Simulation summary

compound, symmetry, theory, result
tetragonal W4VSi10, I4/mmm, r²SCAN, "plasma frequency 2.65 eV; vF,rms 4.53 ×10⁵ m/s; product of resistivity and mean free path 33.6 ×10⁻¹⁶ Ω m²; ωp,min 1.93 eV; maximum plasma energy ħω_p 2.94 eV; resistivity × MFP along the best axis 26.9 ×10⁻¹⁶ Ω m²"
tetragonal CrGeSbO6, P4_2nm, r2SCAN+U, "in-plane (ab) hole effective mass 11 m0; c-axis hole mass mh,c 26 m0"